* Y3Zn3Al8 (space group Immm, No. 71): DFT (r2SCAN) bare Drude plasma energy 3.71 eV, unscreened plasma energy (minimum over polarisation directions) 3.05 eV, energy of the lowest-lying plasmon 14.47 eV, solar absorptivity of the opaque material 37 %, luminous transmittance T_lum for a 10 nm thin film 14 %, spectral extent of optical hyperbolicity 0.00 eV
* Ti10Al3Sb3 (space group P-62m, No. 189), arsenic-on-antimony substitution, on 1 of 6 sublattice sites: hybrid DFT (HSE06) ΔE_sub -1.04 eV
* Pb2SnAs2S6 (space group P-3, No. 147): r2SCAN shifted to the HSE06 gap+SOC long-wavelength refractive index 3.23, ε_inf 10.4, real refractive index (589 nm) 3.24, long-wavelength birefringence 0.067, Δn at 589 nm 0.181, photon energy hν at the 1 per micron onset of direct absorption 1.48 eV
* La8AgZn2 (space group C2/m, No. 12): DFT (r2SCAN) ρλ along the worst axis 31.8 ×10⁻¹⁶ Ω m²